Calculated properties

Task: estimate the r²SCAN result for YCu$_{3}$O$_{3}$ [P2/c, monoclinic].
Answer: density 5.73 g/cm³, energy above competing phases 43 meV/atom and cohesive energy 5.15 eV/atom

Task: estimate the r²SCAN result for Dy$_{3}$WO$_{6}$(BO$_{3}$) [P6$_{3}$, hexagonal] (absolute temperature 300 K).
Answer: frequency below which heat is carried (50%) 47 cm-1 and frequency below which heat is carried (90%) 144 cm-1

Task: estimate the r²SCAN+rVV10 result for K$_{2}$VP$_{2}$S$_{7}$ [C2/m, monoclinic].
Answer: energy of formation -0.9 eV per atom

Task: estimate the r²SCAN result for Ba4SrAu3 [Cc].
Answer: field gradient Vzz (Sr) 4.20 ×10²¹ V/m², field gradient's asymmetry (Sr) 0.95, quadrupole coupling size (Sr) 31.0 MHz and highest NQR line (Sr) 4.77 MHz